Crystal & Space group & System & Theory & Remark & ρab (phonon-limited, 300 K) [μΩ·cm] & ρph(300 K) along c [μΩ·cm] & Electron-phonon coupling constant λ & Conduction-electron mean free path at 300 K [nm] \\
\hline
Ca3ZnAl3Ga2 & P-62m & on the lattice of Ca3ZnAl3Sn2 & r²SCAN & - & 59.92 & 34.70 & 0.483 & 4.802 \\
GaTa4Si & I422 & fixed Zr4GaSi cell & r²SCAN & doubtful & 203.6 & 68.07 & 0.929 & 1.652 \\
Al6NiRu5 & P4/mmm & - & r²SCAN & - & 8.742 & 18.28 & 0.323 & 8.818 \\
ZnAg5 & P-6m2 & - & r²SCAN & - & 3.772 & 3.496 & 0.264 & 27.85 \\